Simulation summary

Sn2Ge (C2/m, no. 12), (100) face / DFT (r2SCAN) / surface energy per unit area 0.8 J m-2
Cs3SbO (P-4m2, no. 115), (100) face / r²SCAN+rVV10 (remark: perhaps lowered by a distortion) / surface energy per unit area 0.3 J m-2
TiHf2N2 (Immm, no. 71), (130) face / DFT (r2SCAN) / surface energy per unit area 1.6 J m-2
inverse spinel Ga2NiO4 (Imma, no. 74), (001) face / r²SCAN+U (remark: may be polar) / surface energy per unit area 1.9 J m-2
C12H8Cl2CoN4S2 (P-1, no. 2), (001) face, Cl-terminated, with Cl, H and C beneath / r²SCAN+rVV10 / surface energy per unit area 0.1 J m-2
Mo3TiC4 (P-3m1, no. 164), (01-13) face / DFT (r2SCAN) / surface energy per unit area 2.2 J m-2
Bi4TiBa4 (P-43n, no. 218), (110) face / r²SCAN+rVV10 / surface energy per unit area 0.8 J m-2
HfCa2O4 (Pbam, no. 55), (101) face / DFT (r2SCAN) / surface energy per unit area 1.2 J m-2
Li3FeN2 (Ibam), (112) surface / DFT (r2SCAN) / surface energy per unit area 1.2 J m-2
ZrSiSb (P4/nmm, no. 129), (001) face / DFT (r2SCAN) / surface energy per unit area 0.8 J m-2
Ga2Co4Mn2C (I4/mmm, no. 139), (101) face, 16.8 Å thick film / DFT-PBEsol / surface energy per unit area 2.2 J m-2
AuCs2H2 (I4/mmm, no. 139), (111) face / r²SCAN+rVV10 / surface energy per unit area 0.2 J m-2
RhSr4O6 (R-3c, no. 167), (11-20) face, terminated by 2 Sr, with 2 O beneath / DFT (r2SCAN) / surface energy per unit area 0.9 J m-2
sapphire (Al2O3), (0001) face / DFT (r2SCAN) / surface energy per unit area 1.9 J m-2; vs experiment: Al2O3 (R-3c): mean surface energy 1 J/m² (from equilibrium with liquid nickel, sessile drop)
RhZr3O (Cmcm, no. 63), (010) face / r²SCAN+rVV10 / surface energy per unit area 1.8 J m-2
TiWC2 (R-3m), (10-17) surface / DFT (r2SCAN) / surface energy per unit area 2.4 J m-2
Hf6NiAlSb (P-6), (10-11) surface, no spin / DFT (r2SCAN) / surface energy per unit area 2.0 J m-2
Au4TiSc (P4/mmm, no. 123), (112) face / DFT (r2SCAN) / surface energy per unit area 1.5 J m-2
AgK4Cl5 (I4, no. 79), (100) face, 4.8 Å thick film / hybrid DFT (HSE06) / surface energy per unit area 0.2 J m-2
WTiCoO6 (P-31c, no. 163), (10-12) face, terminated by 2 O, with 2 O and TiW beneath / r²SCAN+U / surface energy per unit area 0.7 J m-2
Pb2CdS3 (Imm2), (100) surface, 10.6 Å film / rev-vdW-DF2 (remark: doubtful: it includes the strain energy of another functional's geometry) / surface energy per unit area 0.6 J m-2